[r2SCAN+D3(BJ)] Te2Se (space group R3m), biaxially strained by -3% in the (0001) plane: (0001) out-of-plane strain = 2.268 %
[DFT-PBEsol] FeCo4Ni2 (space group R3m), -1% biaxial strain in the (0001) plane: (0001) out-of-plane strain = 0.597 %